Simulation summary

r2SCAN+rVV10 predicts that CsScP2Se3S4 (space group C2) has a me* at 2° from the (100) plane normal of 0.43 m₀, an electron mass parallel to the b-axis of 0.56 m₀ and an effective electron mass at 2° to the c direction of 4.5 m₀. r2SCAN+rVV10 gives LaScIn2O6 (space group R-3) (+1.6% uniaxial deformation along [11-20]) a computed band gap Eg of 3.3 eV. r2SCAN+U shifted to the HSE06 gap gives NaIn2UBr6 (space group R3) an optical absorption edge at 1 μm⁻¹ (direct transitions only) of 2.95 eV, a computed absorption threshold measured from the band-gap energy of 0.07 eV, an optical absorption edge at 10 μm⁻¹ (direct transitions only) of 3.45 eV, a direct contribution to the absorption coefficient at 589 nm of 0.00 per μm and a photovoltaic efficiency limit of a 0.5 μm film from direct optical transitions of 5.0 %. r2SCAN+U predicts that K4Cr2O7 (space group C2) has an E_form of -2.0 eV atom⁻¹. r2SCAN+U predicts that BiMnO4 (space group P2/c) has an average partial charge on bismuth by Bader partitioning of 2.33 e, an average partial charge on manganese by Bader partitioning of 2.02 e and an average partial charge on oxygen by Bader partitioning of -1.09 e. r²SCAN predicts that HfCo2SiB (space group I4mm) has an E_form of -0.6 eV atom⁻¹. r²SCAN predicts that Na3Fe2S4 (space group Pnma) has a maximum phonon frequency of 386 1/cm, a zone-center wavenumber νLO of the highest longitudinal mode of 386 1/cm, an arithmetic mean of the phonon frequencies of 190 1/cm, a Debye temperature from the mean lattice vibrational frequency of 364 K, a width of the widest forbidden frequency range between phonon bands of 27 1/cm and a zero-point energy of 35.3 meV/atom. r²SCAN predicts that PtSbAs (space group P2_13) has a distance to the convex hull of 19 meV/atom, an E_coh of 4.24 eV atom⁻¹, a crystal density of 10.61 g/cm3 and a DFT+SOC formation energy of -0.533 eV atom⁻¹. HSE06 gives Ca on Hf's site next to Ca on Hf's site in monoclinic HfO2 (space group P21/c) a total magnetic moment in charge state -4 of 0 μB. r2SCAN+rVV10 predicts that InCl (space group Cmcm) has a spontaneous electric polarisation (Ps) of 0.0 μC cm⁻². r²SCAN gives Au2CoGeS4 (space group Pmn2_1) (treated as non-magnetic) an a of 7.408 Å, a lattice parameter b of 7.173 Å, a unit-cell parameter c of 6.093 Å, a crystal density of 6.706 g/cm3 and a ⟨dNN⟩ of 2.238 Å. r2SCAN+rVV10 gives Au3TiTe4 (space group P-43m) a bulk modulus of 27 GPa. r²SCAN predicts that Ca2Rh2In3Sn (space group Cm) has a hyperbolic bandwidth of 0.00 eV and a ⟨ε2^inter⟩ (800–2500 nm) of 27. SG4 predicts that HfTaW4C4 (space group P2/m) has an average DOS within approximately ±0.4 eV of the Fermi level of 0.418 states/eV per atom and a ΔH_mix relative to HfW2C2 (R-3m) and TaW2C2 (R-3m) of -3.942 meV/atom. r2SCAN + spin-orbit coupling predicts that LuH2Br (space group R-3m) has a r2SCAN gap with SOC of 1.80 eV. r²SCAN predicts that Ti2V3B2N3 (space group Cmmm) has a V/N of 9 Å^3/atom. r2SCAN+rVV10 with HSE06 band edges predicts that interstitial Se in LiInSe2 (space group Pna21) has a ZPL energy for electron capture by the +1 charge state of 2.10 eV, a relaxation energy E_rel (electron capture, initial charge +1) of 0.46 eV, a luminescence band maximum for radiative capture of an electron by the defect with charge +1 of 1.64 eV and a full width at half maximum of the emission band at 300 K for electron capture at charge +1 of 0.38 eV. r2SCAN+U predicts that V6B14O25NI (space group R3) has an E_form of -2.4 eV atom⁻¹. SCAN+rVV10 gives Rb2SnClBr5 (space group I4mm) a R(589 nm) of 12.15 %, a refractive index at a wavelength of 589 nm of 2.069, an extinction coefficient at 589 nm of 0.036, a refractive index at a wavelength of 193 nm of 2.114 and an extinction coefficient at 193 nm of 0.805. r2SCAN+rVV10 predicts that MgAg (100) on a rhombohedral gallium oxide (01-12) substrate has a shortest interatomic distance across the interface of 1.91 Å and a potential step due to the interface dipole of -0.154 eV. r²SCAN predicts that Na2BaCuV2O8 (space group C2/c) has a magnetic moment per atom of 0.0 μB/atom. r2SCAN+rVV10 gives Y4PtTeSe2 (space group P2/m) a N(EF) including spin-orbit coupling of 0.59 per eV per atom. OFR2 predicts that Zr5Zn (space group P-62m) has an average DOS within approximately ±0.2 eV of the Fermi level of 0.936 states/eV per atom. r²SCAN predicts that Sc2Hf2Rh3 (space group R-3m) has a scandium 3d occupation number per atom of 1.7, an occupied Sc 3d band centre relative to EF of -2.00 eV, a hafnium 5d occupation number per atom of 2.9, an occupied Hf 5d band centre relative to EF of -2.94 eV, a rhodium 4d occupation number per atom of 8.3 and an occupied Rh 4d band centre relative to EF of -3.22 eV.